With ensemble Monte Carlo (on r2SCAN's valleys corrected by HSE06), we obtain for CdHgMg₂Se₄ [I4̄2m] a mean electron velocity over the first 50 nm of travel (E = 100 kV/cm) of 2.70 10⁷ cm/s and an electron drift velocity at 100 kV/cm of 1.14 10⁷ cm/s.